Calculated properties

We ran r2SCAN+U+rVV10 on CoS₂O₆F₂ (P-3, #147) and found that its calculated VBM–CBM gap is 3.8 eV.

When electrons in the conduction band of K₂NaAlP₂ (Ibam, #72) is calculated with HSE06 + SOC, the highest power factor normalised by the relaxation time at 300 K is 7.5 ×10¹⁰ W/(m K² s), the highest power factor normalised by the relaxation time at 600 K is 23 ×10¹⁰ W/(m K² s) and the highest power factor normalised by the relaxation time at 900 K is 40 ×10¹⁰ W/(m K² s).

When C6H15SSb (P31c) is calculated with r2SCAN+rVV10, the number of 3p electrons per sulfur atom in filled states is 4.9 and the barycentre of the filled part of the S 3p band referenced to the valence band edge Ev is -0.67 eV.

When InMo₃Se₃ (P6₃/m, #176) is calculated with r2SCAN+rVV10, the nearest-neighbour Mo–Se distance is 2.62 Å and the nearest-neighbour In–Se distance is 3.36 Å.

We ran SevenNet-0 (machine-learned potential) on NbMo₂Si₆ (C222, #21) (+2% biaxial strain in the (001) plane, other dimensions held) and found that its lowest zone-center optical phonon frequency (negative if imaginary) is 84.85 cm-1.

When Cu3PSe4 (Pmn21) is calculated with DFT-HSE06, the formation energy from the elements is -0.3 eV/atom.

We ran r2SCAN+rVV10 on Li(110) on Al-ended Nb2AlC(0001) (211 MAX structure) and found that its separation work is 2.14 J/m^2, its adhesion work (no more than twice the surface energy of the metal) is 1.10 J/m^2, its Young's contact angle is 0 deg and its interfacial distance is 2.19 Å.

When Ba3P3N7 (P2/c) is calculated with DFT-r2SCAN, the nearest-neighbour P–N distance is 1.60 Å and the nearest-neighbour Ba–N distance is 2.72 Å.

We ran HISS on ordered ZnSn₀.₅Si₀.₅As₂ (I-42m, #121) and found that its electron effective mass is 0.16 m0.

When Na₂LaSbS₄ (Imma, #74) is calculated with DFT-r2SCAN, the mh* along c is 0.55 m0, the m*h,a is 1.3 m0 and the hole effective mass along [010] is 1.5 m0.

We ran r2SCAN with HSE06 band edges on an oxygen vacancy defect (Vac_O) in Ba₂CaPd₃O₆ (Fmmm, #69) (site 32p at 0.19 0.12 0.4) (remark: further charges may be stable) and found that its unpaired electron number in the q = 0 state is 0.00, its unpaired electron number in the q = -1 state is 1 and its unpaired electron number in the q = -2 state is 0.00.

When CsRbHOF (Cm, #8) is calculated with DFT-PBEsol, the lowest zone-center optical phonon frequency (negative if imaginary) is 46.15 cm-1, the mean electronic dielectric constant ε∞ is 2.339 and the n_avg (long-wavelength limit, mean over directions) is 1.529.